Simulation summary

NiPd2Be3 (space group P4/mmm, no. 123)
functional: DFT (PBEsol)
magnetization M: 0.0 Bohr magnetons per atom